DFT results

Task: estimate the r²SCAN result for BaAg₂Se₂ (I4/mmm).
Answer: magnetic moment per formula unit 0.00 μB

Q: What does r²SCAN give for PtPd₂Cu₃O₆ (Pmna)?
A: The net moment per formula unit is 0.00 μB.

Task: estimate the r²SCAN result for Sr₅As₂S₂ (P2₁/c).
Answer: total magnetic moment 0.00 μB/formula unit

Q: What does rev-vdW-DF2 give for Co₂Sr₃O₅Cl₂ (I4/mmm) (remark: other calculations of this phase find no net moment)?
A: The magnetic moment per formula unit is 2.90 μB.

Q: What does r2SCAN+rVV10 give for VMnSe₃F (R3̄m) (remark: the magnetic order is undecided)?
A: The magnetic moment per formula unit is 5.09 μB.

Task: estimate the r2SCAN+rVV10 result for AuLiO₂ (Immm).
Answer: magnetic moment 0.00 μB per formula unit

Q: What does r²SCAN give for zinc-blende MgSe?
A: The net magnetic moment is 0.00 μB/formula unit.

Task: estimate the r²SCAN result for rhombohedral Ca₃SiO₅.
Answer: total spin moment 0.00 μB per formula unit

Q: What does r2SCAN+U give for betaII-MnLi₂SiO₄?
A: The total spin moment is 0.00 μB per formula unit.

Q: What does GGA-PBEsol give for AuPt₄CrP (P4/mmm) (remark: another spin order may be lower)?
A: The magnetic moment per formula unit is 3.76 μB.

Task: estimate the HSE result for ReMnSm₂O₆ (P2₁/c) (remark: 4f moments left out).
Answer: magnetic moment per formula unit 2.0 μB

Q: What does r2SCAN+rVV10 give for ZnCdO₂ (I4̄2d)?
A: The total magnetic moment is 0.00 μB per formula unit.

Task: estimate the TASK result for V₅MnB₈ (C2) (remark: another spin order may be lower).
Answer: magnetic moment per formula unit 2.87 μB

Q: What does HSEsol give for AgCuSr₂F₈ (Fmmm) (remark: another spin order may be lower)?
A: The total spin moment per formula unit is 2.00 μB.

Task: estimate the r²SCAN result for Ga₂Ba₃Ge₄ (P6̄2m).
Answer: total spin moment per formula unit 0.00 μB

Task: estimate the r2SCAN+rVV10 result for AlRhBr2Cl4 (C2/c).
Answer: total spin moment per formula unit 0.00 μB

Q: What does r²SCAN give for Ru₂CoLaB₂ (Cmmm)?
A: The magnetic moment is 0.00 μB/formula unit.

Q: What does r2SCAN+rVV10 give for V₂RbPS₁₀ (Pc)?
A: The M_tot is 0.00 μB per formula unit.

Task: estimate the r²SCAN result for Cu₂PtFe (I4̄m2).
Answer: total magnetic moment 3.69 μB per formula unit

Task: estimate the HSE result for cubic K₂CsSb.
Answer: total magnetic moment 0.00 μB/formula unit

Q: What does r²SCAN give for Hf2ZrFe3 (P4/mmm)?
A: The M_tot is 0.00 μB per formula unit.

Q: What does r²SCAN give for Re₃Zr₃Si₂P (P6̄2m)?
A: The magnetic moment is 0.00 μB per formula unit.

Task: estimate the r2SCAN+rVV10 result for CaFeO₃H (P3̄m1).
Answer: magnetic moment per formula unit 0.00 μB

Task: estimate the r2SCAN+U result for VFeLa₂O₆ (P1̄) (remark: the magnetic order is undecided).
Answer: total magnetic moment 0.00 μB/formula unit